Simulation summary

r2SCANh run on Nb₃Sb₂Te₅ (I4̄3m, #217) finished: total spin moment = 0.00 μB/formula unit